## SrPb2CdF8 in Pmmm
DFT-r2SCAN results
closest Cd–F contact distance: 2.34 Å
closest Sr–F contact distance: 2.48 Å
closest Pb–F contact distance: 2.51 Å

## SnAl<sub>4</sub>Co<sub>5</sub> in P4/mmm, no. 123
DFT-PBEsol results
formation energy: -0.46 eV atom⁻¹

## Ba<sub>2</sub>RbP<sub>5</sub>O<sub>15</sub> in Pc, no. 7
r2SCAN+rVV10 results
mass per unit volume: 3.69 g/cm^3
energy above the convex hull of competing phases: 7 meV per atom
energy of cohesion: 5.57 eV atom⁻¹

## Ca<sub>2</sub>PI(10-11) [R-3m]/CuInS<sub>2</sub>(110) [I-42d]
r2SCAN+rVV10 with HSE06 band edges results
VBO (Ca<sub>2</sub>PI relative to CuInS<sub>2</sub>): 0.0623 eV
CBO (Ca<sub>2</sub>PI relative to CuInS<sub>2</sub>): 1.20 eV

## Mg2Ni5GaB2 in P4/mbm
DFT-r2SCAN results
average volume per atom: 10.9 Å^3/atom

## Ca<sub>3</sub>PI<sub>3</sub> in I4<sub>1</sub>32, no. 214
r2SCAN+rVV10 results
square root of the per-axis mean-square displacement (MSD) of Ca at 0 K: 0.054 Å
square root of the per-axis mean-square displacement (MSD) of P at 0 K: 0.053 Å
square root of the per-axis mean-square displacement (MSD) of I at 0 K: 0.045 Å

## La2CuScS5 in Cmc21, #36
DFT-r2SCAN results
absolute value of the nuclear quadrupole coupling constant of scandium: 14.9 MHz
position of the highest-frequency peak in the scandium NQR spectrum: 3.11 MHz

## Au<sub>3</sub>W in P4/nmm, no. 129
DFT-r2SCAN results
calculated energy band gap: 0.00 eV

## Pd2PtSn in P4/mmm, -3% biaxial strain in the (001) plane
MACE-MPA-0 (machine-learned potential) results
lowest optical-branch frequency at the BZ center (negative for an imaginary mode): 90.30 1/cm

## NbTiAs<sub>2</sub> in P-3m1, no. 164
DFT-r2SCAN results
n(As 4p) per atom summed over filled states: 3.7
arsenic 4p band centre (filled states only, Fermi level at zero): -3.81 eV

## In<sub>6</sub>Ag<sub>6</sub>Sr in Immm, no. 71
DFT-r2SCAN results
real part ε<sub>1</sub> of the complex permittivity for 633 nm light: -20
Im(ε) at 633 nm: 23

## CrVB<sub>4</sub> in P6/mmm, no. 191
DFT-r2SCAN results
net spin moment: 0.00 μ_B/atom